DFT results

At the r²SCAN with HSE06 band edges level, Er on Zn's site in Zn3BeS4 (space group I-42m) (site 2a at 0 0 0) (remark: 4f levels left out) shows a transition level above valence band (+1/0) of 3.35 eV and a transition level below conduction band (+1/0) of 0.65 eV.
According to r²SCAN with HSE06 band edges, interstitial O in pyrite-type SnO2 (space group Pa-3) has a transition level above valence band (+1/0) of 1.32 eV and a transition level below conduction band (+1/0) of 1.25 eV.
At the r²SCAN+rVV10 with HSE06 band edges level, the V_P defect in In8As7P (space group F-43m, no. 216) (remark: further charges may be stable) shows a transition level above valence band (+1/0) of 0.53 eV and a transition level below conduction band (+1/0) of 0.00 eV.
At the r2SCAN level, the La_Si defect in silicon-nitrogen-oxygen glass (40 at.% Si, 40 at.% N and 20 at.% O) (site-averaged) (remark: the same calculation in HSE06 failed its lab check in oxides; a learned potential made the glass) shows a transition level above valence band (0/-1) of 0.37 eV.
At the r²SCAN with HSE06 band edges level, the H_i defect in half-Heusler zirconium nickel stannide shows a transition level above valence band (+1/0) of 0.57 eV and a transition level below conduction band (+1/0) of 0.01 eV.
At the r²SCAN with HSE06 band edges level, the O_N defect in Al5C3N (space group P6_3/mmc, no. 194) shows a transition level above valence band (+1/0) of 2.30 eV and a transition level below conduction band (+1/0) of 0.02 eV.
At the HSE06 level, Sc on Hf's site next to Ti on Hf's site in HfZrO4 (space group Pc) (an ordered alloy) shows a transition level above valence band (0/-1) of 0.77 eV, a transition level below conduction band (0/-1) of 4.81 eV, a transition level above valence band (-1/-2) of 3.90 eV, a transition level below conduction band (-1/-2) of 1.69 eV, a transition level above valence band (-2/-3) of 5.22 eV and a transition level below conduction band (-2/-3) of 0.36 eV.
At the r²SCAN+rVV10 with HSE06 band edges level, the Al_Si defect in Cu2SiTe3 (space group Cc, no. 9) shows a transition level above valence band (0/-1) of 0.03 eV and a transition level below conduction band (0/-1) of 0.84 eV.
At the r²SCAN+rVV10 with HSE06 band edges level, the V_O defect in dilithium naphthalenedicarboxylate (space group P2_1/c, no. 14) (reduced coordinates (0.1, 0.67, 0.57), position 4e) shows a transition level above valence band (+1/0) of 1.50 eV and a transition level below conduction band (+1/0) of 1.77 eV.
According to r²SCAN with HSE06 band edges, the V_Sc defect in scandium carbodiimide (space group R-3c, no. 167) has a transition level above valence band (-2/-3) of 1.99 eV and a transition level below conduction band (-2/-3) of 2.67 eV.
At the r²SCAN with HSE06 band edges level, the Te_Ta defect in Ta2O3(TeO3)2 (space group P2_1/c, no. 14) (reduced coordinates (0.37, 0.0, 0.6), position 4e) shows a transition level above valence band (+1/-1) of 2.77 eV and a transition level below conduction band (+1/-1) of 1.91 eV.
According to HSE06, the H_i defect in MgCdO2 (space group Cm, no. 8) has a transition level above valence band (+1/0) of 2.36 eV and a transition level below conduction band (+1/0) of 0.06 eV.
According to HSE06, an O_C-O_C pair in 4H-carborundum (remark: O_C–O_C(+4) may not be converged) has a transition level above valence band (+4/+2) of 0.63 eV and a transition level below conduction band (+4/+2) of 2.51 eV.
At the r²SCAN+rVV10 with HSE06 band edges level, the Ag_In defect in AgIn2SbTe2 (space group Cmc2_1, no. 36) (remark: further charges may be stable) shows a transition level above valence band (-1/-2) of 0.30 eV and a transition level below conduction band (-1/-2) of 0.18 eV.
According to DD-RSH-CAM, the V_O defect in ZnTaO3F (space group P-1, no. 2) (2i site at (0.24, 0.31, 0.5)) (remark: further charges may be stable) has a transition level above valence band (-1/-2) of 7.73 eV.
At the r²SCAN with HSE06 band edges level, the Si_Ga defect in Sr3Ga2P4 (space group C2/c, no. 15) shows a transition level above valence band (+1/0) of 1.55 eV, a transition level below conduction band (+1/0) of 0.22 eV, a transition level above valence band (0/-1) of 1.59 eV and a transition level below conduction band (0/-1) of 0.19 eV.